At the r2SCAN meta-GGA level, YRbO2 (R-3m) shows a hydrogenic donor binding energy of 74.68 meV, an orbit radius of a donor electron in the hydrogenic model of 7.1 Å and a static dielectric constant for point-charge screening of 13.8.